Simulation summary

According to r2SCAN+rVV10, averaged at 300 K, CuScTe2 (#156) has a mean hole effective mass mh* of 0.37 m0.
At the r2SCAN, averaged at 300 K level, InNbO3 (#148) shows a mean hole effective mass mh* of 0.57 m0.
At the r2SCAN+rVV10, averaged at 300 K level, cubic vacancy-ordered double perovskite rubidium hexaiodotellurate(IV) shows a mean hole effective mass mh* of 1.20 m0.
At the r2SCAN+D4, averaged at 300 K level, bismuth(III) bromide (#58) shows a mean hole effective mass mh* of 1.31 m0.
At the r2SCAN, averaged at 300 K level, Ca2CdP2 (#36) shows a mean hole effective mass mh* of 0.51 m0.
According to r2SCAN+rVV10, averaged at 300 K, K2HgO2 (I4/mmm) has a mean hole effective mass mh* of 4.22 m0.
According to r2SCAN+rVV10, averaged at 300 K, Sn3OS2 (#63) has a mean hole effective mass mh* of 0.36 m0.
At the r2SCAN+rVV10, averaged at 300 K level, Bi2CrS4Cl (#12) shows a mean hole effective mass mh* of 1.24 m0.